{"formula": "Cs2PdPb5", "sg": "I4/mcm, #140", "xc": "r2SCAN+rVV10", "net magnetic moment [μB per formula unit]": 0.00}
{"formula": "LiThMnSi2", "sg": "P42/mmc", "xc": "r²SCAN", "net magnetic moment [μB per formula unit]": 3.39}
{"formula": "MnNiCu2", "sg": "I-4m2", "xc": "HSE06", "net magnetic moment [μB per formula unit]": 4.75}
{"formula": "orthorhombic Mo5TeO16", "xc": "r²SCAN", "net magnetic moment [μB per formula unit]": 0.00}
{"formula": "Ni3Au", "sg": "I4/mmm, #139", "xc": "r²SCAN", "remark": "another spin order may be lower", "net magnetic moment [μB per formula unit]": 2.06}
{"formula": "NiCo3S4", "sg": "Pmn21", "xc": "r2SCAN+rVV10", "remark": "the magnetic order is undecided", "net magnetic moment [μB per formula unit]": 1.00}
{"formula": "KCuAlF6", "sg": "P-421m", "xc": "r²SCAN", "net magnetic moment [μB per formula unit]": 0.00}
{"formula": "LaCuTe2", "sg": "R-3m", "xc": "r2SCAN+rVV10", "net magnetic moment [μB per formula unit]": 0.00}
{"formula": "Zr3Co3ZnHg2", "sg": "Amm2, #38", "xc": "PBEsol", "net magnetic moment [μB per formula unit]": 0.37}
{"formula": "UHfTe3", "sg": "Cmcm, #63", "xc": "PBE", "net magnetic moment [μB per formula unit]": 3.23}
{"formula": "CaTh2N3F", "sg": "R-3m, #166", "xc": "r2SCAN+rVV10", "net magnetic moment [μB per formula unit]": 0.00}
{"formula": "CuAu-type MgIn", "xc": "r2SCAN+rVV10", "net magnetic moment [μB per formula unit]": 0.00}
{"formula": "Pd3CoPtNi7", "sg": "Pmm2", "xc": "optB86b-vdW", "remark": "another spin order may be lower", "net magnetic moment [μB per formula unit]": 7.86}
{"formula": "Ba15O14", "sg": "R-3m", "xc": "optB86b-vdW", "net magnetic moment [μB per formula unit]": 0.00}
{"formula": "NiTeO4", "sg": "P21/c, #14", "xc": "HSE06", "net magnetic moment [μB per formula unit]": 0.00}
{"formula": "ScVF6", "sg": "P-31m, #162", "xc": "PBE+D3(BJ)", "remark": "another spin order may be lower", "net magnetic moment [μB per formula unit]": 2.0}